Computed values

With DFT (r2SCAN), we obtain for BaZn2Al3 (P6/mmm) a minimum Zn–Al interatomic distance of 2.70 Å and a minimum Ba–Zn interatomic distance of 3.37 Å.
With DFT (r2SCAN), we obtain for In2TeO6 (Pnnm) a bulk modulus B0 of 121 GPa.
Calculations on LuBiCl6 (C2) with r2SCAN + SOC yield an energy separation of the spin-split valence bands of 20 meV and a conduction-electron spin splitting of 130 meV.
Calculations on ScNiIn (P-62m) with DFT (r2SCAN) yield an unsigned quadrupole coupling constant (QCC) of In of 134 MHz and a highest In NQR frequency of 21.8 MHz.
With DFT (r2SCAN), we obtain for Ti4Nb4Ir (I4/mmm) a plasma frequency ωp of 3.77 eV, a square root of the mean-square Fermi velocity of 2.60 ×10⁵ m/s, a figure of merit ρ0λ of 9.76 ×10⁻¹⁶ Ω m², a minimum plasma energy ħω_p of 2.88 eV, a highest plasma frequency ωp in any direction of 5.09 eV and a ρλ product along the best axis of 5.54 ×10⁻¹⁶ Ω m².
Calculations on Ca2PdCuSb2 (P-6m2) with DFT (r2SCAN) yield an unsigned quadrupole coupling constant (QCC) of Pd of 59.9 MHz, a highest Pd NQR frequency of 18.0 MHz, a principal component of the electric field gradient at the copper site of 4.75 ×10²¹ V/m², a quadrupole asymmetry parameter for copper of 0.00, an unsigned quadrupole coupling constant (QCC) of Cu of 25.3 MHz and a highest Cu NQR frequency of 12.6 MHz.
With DFT (r2SCAN), we obtain for Mg6Pt5Au (Cmmm) a platinum 5d occupation number per atom of 9.4, an occupied Pt 5d band centre relative to EF of -3.39 eV, a gold 5d occupation number per atom of 9.8 and an occupied Au 5d band centre relative to EF of -5.42 eV.
With DFT (LDA), we obtain for Cd6HfO8 (Fm-3m) (on the lattice of Ca6HfO8) a calculated bandgap energy of 0.00 eV.
Calculations on NbAu2 (P6/mmm) ((0001) plane strained biaxially by +3%) with DFT (r2SCAN) (remark: doubtful) yield a N(E) within ~0.2 eV of EF of 0.295 states/eV per atom and a Fermi velocity averaged over the Fermi surface of 5.584 10⁵ m/s.
With HISS, we obtain for TiAs (P-6m2) a wavenumber of the lowest-lying optical phonon at the Brillouin zone centre (negative if imaginary) of 223.9 cm⁻¹.
With r2SCAN+rVV10, we obtain for Ti2AsSe6 (C2/m) a reflection dip wavelength λ_dip of 490 nm and a reflectance R(λ_dip) of 29 %.
Calculations on Ba3SrAu2O (C2/m) (-0.5% uniaxial deformation along [010]) with DFT (r2SCAN) yield a N(E) within ~0.2 eV of EF of 0.748 states/eV per atom, an E(ε) − E(0) of 0.146 meV/atom and a σ (uniaxial, tension positive) of -0.160 GPa.
With r2SCAN+rVV10, we obtain for NaCdPuCl6 (P-31c) a ΔE_hull of 43 meV/atom, an E_coh per atom of 3.59 eV per atom, a mass per unit volume of 4.07 g/cm^3 and a formation energy with SOC of -2.016 eV per atom.
With DFT (r2SCAN), we obtain for the (110) Ho6TlGa2 surface (Immm) a γ_surf of 1.19 J m⁻².
With HSE06 + SOC, we obtain for MgGa2SnAs4 (I-42m) an intrinsic conductivity per unit relaxation time (σ/τ) at T = 600 K of 6.6e-05 ×10¹⁸ per Ω m s and an intrinsic conductivity per unit relaxation time (σ/τ) at T = 900 K of 0.0046 ×10¹⁸ per Ω m s.
With r2SCAN + SOC, we obtain for Ca2TeBr2 (P-3m1) a r2SCAN gap with SOC of 2.67 eV.